{"compound": "MgHg4Te5", "space_group": "I-4m2", "method": "r2SCAN meta-GGA", "total spin moment per formula unit [μB]": 0.00}
{"compound": "Rb3NaW2O8", "space_group": "P-3m1", "method": "HSE06 hybrid DFT", "net moment [μB/formula unit]": 0.00}
{"compound": "CdCu2SiTe2S2", "space_group": "C2, #5", "method": "HSE06 hybrid DFT", "total spin moment [μB per formula unit]": 0.00}
{"compound": "VRhTe4", "space_group": "Cm, #8", "method": "r2SCAN+rVV10", "magnetic moment [μB/formula unit]": 0.00}
{"compound": "Zn2MgS3", "space_group": "Fdd2, #43", "method": "r2SCAN meta-GGA", "magnetic moment [μB per formula unit]": 0.00}
{"compound": "Bi2Pd", "space_group": "Pnnm, #58", "method": "r2SCAN meta-GGA", "total magnetic moment [μB per formula unit]": 0.00}
{"compound": "MgScZr2N4", "space_group": "I-4m2", "method": "r2SCAN meta-GGA", "total spin moment per formula unit [μB]": 0.00}
{"compound": "Ag2Eu3", "space_group": "P4/mbm, #127", "method": "r2SCAN meta-GGA", "net magnetic moment [μB/formula unit]": 22.43}
{"compound": "Pb2Cu2Cr2TeS5", "space_group": "Pm", "method": "WC", "remark": "another spin order may be lower", "magnetic moment per formula unit [μB]": 6.0}
{"compound": "YHf2N3", "space_group": "P63mc", "method": "r2SCAN meta-GGA", "magnetic moment per formula unit [μB]": 0.00}
{"compound": "V3Si2C2N3", "space_group": "R3m, #160", "method": "DFT-LDA", "remark": "another spin order may be lower", "net magnetic moment [μB per formula unit]": 0.52}
{"compound": "FeCoPt2", "space_group": "P4/mmm", "method": "r2SCAN+rVV10", "net moment per formula unit [μB]": 5.98}
{"compound": "Ba2PO3N", "space_group": "Pnma, #62", "method": "r2SCANh", "M_tot per f.u. [μ_B]": 0.00}
{"compound": "TiCu2Rb2Se4", "space_group": "P222, #16", "method": "r2SCAN meta-GGA", "magnetic moment [μB/formula unit]": 0.00}
{"compound": "SnVS4", "space_group": "Pmn21, #31", "method": "r2SCAN+rVV10", "remark": "another spin order may be lower", "total magnetic moment [μB per formula unit]": 1.00}
{"compound": "Fe2In", "space_group": "P-3m1", "method": "HSE06 hybrid DFT", "remark": "another spin order may be lower", "net magnetic moment [μB per formula unit]": 5.57}
{"compound": "CsSb2O3Br", "space_group": "Fmm2, #42", "method": "r2SCAN+rVV10", "M_tot per f.u. [μ_B]": 0.00}
{"compound": "Cu4TeS3", "space_group": "R-3m", "method": "r2SCAN+rVV10", "net magnetic moment [μB per formula unit]": 0.00}
{"compound": "Co2NiZn2Se5", "space_group": "P-4m2, #115", "method": "r2SCAN meta-GGA", "magnetic moment [μB/formula unit]": 0.00}
{"compound": "Y2CoZn", "space_group": "P4/mmm", "method": "BLYP", "magnetic moment per formula unit [μB]": 0.44}
{"compound": "Lu3As5O12", "space_group": "P1, #1", "method": "HSE06 hybrid DFT", "total spin moment [μB per formula unit]": 0.00}
{"compound": "RuMnO3", "space_group": "Pnma, #62", "method": "r2SCAN+U", "total magnetic moment [μB per formula unit]": 3.0}
{"compound": "MoYC2", "space_group": "Pnma, #62", "method": "r2SCAN meta-GGA", "total spin moment per formula unit [μB]": 0.00}
{"compound": "BeMnCrO4", "space_group": "P21/c", "method": "r2SCAN+U", "total magnetic moment per formula unit [μB]": 3.00}